Computed values

WCo (Pm-3m, cubic)
functional: TPSS
remark: not the ground state
net magnetic moment: 2.01 μB/formula unit

SrGdMnRhO6 (P21)
functional: r²SCAN+U
remark: the magnetic order is undecided
magnetic moment per formula unit: 10.0 μB

La3CoO (Pm-3m, cubic)
functional: PBEsol
remark: another spin order may be lower
magnetic moment: 1.46 μB/formula unit

InTeI (Cmc2_1, orthorhombic)
functional: HSE06+D3
net magnetic moment: 0.00 μB per formula unit

Na2MgGe5 (I-42d)
functional: r2SCAN
total magnetic moment: 0.00 μB/formula unit

CoPtSSe (P-6m2, hexagonal)
functional: r2SCAN
remark: not the ground state
total spin moment: 1.52 μB per formula unit

Zr3Mn3Ge2Si (P-62m, hexagonal)
functional: HSEsol
total magnetic moment: 8.49 μB per formula unit

CaMgS2 (R-3m)
functional: r2SCAN
net moment: 0.00 μB per formula unit

cotunnite (PbCl2) (Pnma, orthorhombic)
functional: r²SCAN+rVV10
net moment: 0.00 μB/formula unit

Zr4CoPd4Sn4 (P-43m, cubic)
functional: r²SCAN+rVV10
magnetic moment: 0.00 μB per formula unit

Sr3Ni3GeP2 (Cmc21)
functional: r2SCAN
net magnetic moment: 0.00 μB/formula unit

Ir5Cu3 (P-6m2)
functional: r2SCAN
total spin moment: 0.00 μB/formula unit

Tl2(BH4)Br (R3m)
functional: r²SCAN+rVV10
total spin moment: 0.00 μB/formula unit

Sc3Os2Tl (P4/mmm)
functional: r2SCAN
net moment per formula unit: 0.00 μB

V3MoSe2Te6 (P3m1, trigonal)
functional: r²SCAN+rVV10
remark: another spin order may be lower
total spin moment: 3.13 μB per formula unit

NiAs-type CrSe
functional: LDA
remark: not the ground state
magnetic moment: 2.62 μB/formula unit

MnVO4 (P-1, triclinic)
functional: PBE
net moment: 0.00 μB/formula unit

SnZrVS6 (P3m1, trigonal)
functional: PBEsol
remark: another spin order may be lower
total magnetic moment: 1.02 μB/formula unit

MgMn4S6 (R-3, rhombohedral)
functional: r2SCAN
remark: another spin order may be lower
net magnetic moment: 1.86 μB per formula unit

perovskite RbMnF3 (Pm-3m)
functional: HSE06
remark: not the ground state
total spin moment: 5.0 μB per formula unit

alpha-MgSO4
functional: r²SCAN+U+rVV10
magnetic moment per formula unit: 0.00 μB

Y3Ir2In (P4/mmm, tetragonal)
functional: r2SCAN
net magnetic moment: 0.00 μB per formula unit

Mg2MnRhAs2 (Ibam, orthorhombic)
functional: r2SCAN
magnetic moment: 0.00 μB per formula unit

La2Ni3MnSn4 (P-4m2)
functional: HSE06
remark: not the ground state
net moment per formula unit: 4.4 μB

Zn5SeS4 (I-4m2, tetragonal)
functional: HSE06+D3
magnetic moment: 0.00 μB/formula unit

ZnSi2O5 (Pc, monoclinic)
functional: r2SCAN
magnetic moment: 0.00 μB per formula unit

Sr2VAlO5 (Ima2, orthorhombic)
functional: r2SCAN
total magnetic moment: 0.00 μB per formula unit

EuTiO3 (Pm-3m)
functional: r2SCAN
remark: the magnetic order is undecided
magnetic moment: 0.00 μB/formula unit

Sr2Cu6As5 (I4/mmm, tetragonal)
functional: r2SCAN
total magnetic moment: 0.00 μB/formula unit

Ti2CuSb3 (P-4m2, tetragonal)
functional: PBEsol
net magnetic moment per formula unit: 0.00 μB

Fe2Pd3Pt3 (Fmmm, orthorhombic)
functional: vdW-DF-cx
remark: not the ground state
magnetic moment per formula unit: 8.48 μB

Na4ZnPCl3 (P6_3/mmc, hexagonal)
functional: r²SCAN+rVV10
total magnetic moment: 0.00 μB per formula unit